PSe$_3$Si$_2$Y$_6$ (C2/m) | DFT-r2SCAN | worst-axis resistivity scaling figure of merit ρ$_0$ × λ 48.0 ×10⁻¹⁶ Ω m²
ordered CdTe$_{0.5}$S$_{0.5}$ (I$\bar{4}$2d) | r²SCAN with spin–orbit coupling | undoped conductivity σ along lattice vector a divided by scattering time τ at 600 K 6.9e-05 ×10¹⁸ per Ω m s | undoped conductivity σ along lattice vector a divided by scattering time τ at 900 K 0.0050 ×10¹⁸ per Ω m s | undoped electrical conductivity over relaxation time along the c axis at 600 K 7.5e-05 ×10¹⁸ per Ω m s | undoped electrical conductivity over relaxation time along the c axis at 900 K 0.0054 ×10¹⁸ per Ω m s
BaCuLaSe$_2$Te (Pnma) | r²SCAN+rVV10 | magnitude of C$_Q$(La) 20.3 MHz | highest nuclear quadrupole resonance frequency of lanthanum 3.96 MHz | electric field gradient V$_{zz}$ at Cu 2.64 ×10²¹ V/m² | EFG asymmetry parameter η at the Cu site 0.24 | magnitude of C$_Q$(Cu) 14.1 MHz | highest nuclear quadrupole resonance frequency of copper 7.10 MHz
IK$_3$O$_5$ (P4/nmm) | DFT-r2SCAN | effective mass of electrons 0.76 mₑ
La$_5$S$_6$Y (C2/m) | DFT-r2SCAN | unscreened Drude plasma energy 5.27 eV | unscreened plasma energy (minimum over polarisation directions) 5.22 eV | lowest plasmon excitation energy 11.98 eV | plasmonic quality factor −ε$_1$/ε$_2$ at 633 nm 1.6 | solar absorptance α$_s$ (opaque) 35 % | visible light transmittance of a 10 nm film 75 %
Rh2NiZn3 (P-3m1), (10-10) surface, 10.8 Å film | r²SCAN+rVV10 | electron work function 4.68 eV
CaGa$_4$Ir$_2$Rh (R$\bar{3}$m) | DFT-r2SCAN | electronic density of states N(E$_F$) with SO coupling 0.35 per eV per atom
lithium cyanamide (I4/mmm), substitutional Pr on the Li site (Pr$_\text{Li}$) | r²SCAN with HSE06 band edges | unpaired electron count excluding 4f shells at charge +2 0.00 | unpaired electron count excluding 4f shells at charge +1 1 | unpaired electron count excluding 4f shells at charge 0 0.00 | unpaired electron count excluding 4f shells at charge -1 1